Simulation summary

Compound	Space group	Functional	Unit cell volume (hexagonal axes, Z = 3) [Å³]
RbSbTe2	R-3m	PBEsol	436.0